First-principles data

Formula, Symmetry, Functional, Remark, Result
trigonal Al4CuAg2Ir, P3m1, PET-OMat-S (machine-learned potential), -, cell volume (8 atoms) 128.3 Å³; volume per atom 16.03 Å³
tetragonal GaBAs2, P-4m2, PBEsol, -, unit cell volume 71.93 Å³; number of atoms in the cell 4
tetragonal SnTiCa2O6, P4/mmm, vdW-DF-C09, -, unit cell volume 123.5 Å³; number of formula units Z 1
TlGe3Br7, C2/m, r2SCAN+rVV10, -, cell volume 627.9 Å³; number of formula units Z 2
tetragonal Ti2KCP, P4mm, r2SCAN, -, cell volume (Z = 1) 110.3 Å³
CuAlGe2Si4As4, C222, HSE06, -, volume of the conventional unit cell (24 atoms) 510.7 Å³; volume per atom 21.28 Å³
monoclinic Ni8Ge2As, C2/m, r2SCAN, -, unit cell volume 254.3 Å³; number of atoms in the cell 22
cubic PdO2, Fd-3m, r2SCAN, -, volume of the conventional unit cell 626.9 Å³; number of atoms in the cell 48; volume per atom 13.06 Å³
MoFeB2, Pnma, r2SCAN, -, unit-cell volume 148.6 Å³; number of formula units Z 4
monoclinic TaHf2MnN5, C2/m, r2SCAN, -, unit-cell volume 789.8 Å³; number of formula units Z 8
rhombohedral LaRbPo2, R-3m, r2SCAN+rVV10, -, "cell volume (hexagonal axes, Z = 3) 514.1 Å³"
monoclinic MoHg2O2F4, C2, r2SCAN+rVV10, -, volume of the unit cell 284.8 Å³; number of atoms in the cell 18
rhombohedral Ba4As2HBr, R-3m, rev-vdW-DF2, -, volume of the conventional unit cell (hexagonal axes) 836.8 Å³; number of formula units Z 3; volume per atom 34.87 Å³
Cu2ZnGeSe4, I-4, r2SCAN+D4, -, cell volume V 344.0 Å³; number of atoms in the cell 16
rhombohedral SnCoCl6, R-3, HSEsol, -, unit-cell volume (hexagonal axes) 532.3 Å³; number of formula units Z 3
trigonal ordered W0.75Mo0.25Fe2, P3m1, PBE, doubtful, volume of the conventional unit cell 146.7 Å³; number of atoms in the cell 12
orthorhombic Mo7AsF48, Immm, HSE06+D3, -, unit cell volume 1986 Å³; number of atoms in the cell 112
Ga4AlAsPSb3, Cm, PBE, -, volume of the conventional unit cell (20 atoms) 532.8 Å³
tetragonal Cd2BaAs2, I4/mmm, r2SCAN, -, unit cell volume 266.1 Å³; number of atoms in the cell 10
SnO2, P3221, PET-OMAD-S+D3(BJ) (machine-learned potential), -, conventional cell volume 134.9 Å³; number of atoms in the cell 9
monoclinic AuLi5O4, C2/m, MACE-MPA-0+D3(BJ) (machine-learned potential), -, volume of the unit cell 205.0 Å³; number of formula units Z 2
trigonal ScBiO3, P3m1, SevenNet-l3i5+D3(BJ) (machine-learned potential), -, conventional cell volume (5 atoms) 66.61 Å³
orthorhombic AgRu7, Fmm2, PBEsol, -, cell volume 438.0 Å³; number of formula units Z 4
orthorhombic AuAgK2S2, Ama2, PBEsol, -, conventional cell volume (Z = 8) 1165 Å³